| Compound | Symmetry | Method | Remark | Net magnetic moment [μB/formula unit] |
|---|---|---|---|---|
| Nb4Mo7Au6Si20 | I4/mmm | r2SCAN | - | 0.00 |
| CrSb3O6 | No. 161 | r²SCAN+U | - | 0.00 |
| ScNbN2 | No. 160 | r2SCAN | - | 0.00 |
| Ni6Ir | No. 12 | r2SCAN | - | 5.33 |
| TmMn6GaGe5 | Cmm2 | r2SCAN | 4f moments left out | 0.00 |
| CoMnO4 | No. 2 | r²SCAN+U | - | 0.00 |
| TaFeAl2 | No. 164 | r2SCAN | - | 2.67 |
| Li2Ag2In | No. 92 | r2SCAN | - | 0.00 |
| RbScO2 | No. 164 | HSE06 | - | 0.00 |
| Ti6Cr6SnGe5 | P21/m | r2SCAN | - | 0.00 |
| NiAlCr4S8 | F-43m | r2SCAN | - | 0.00 |
| CoZn | Pm-3m | r²SCAN+SOC | doubtful | 1.05 |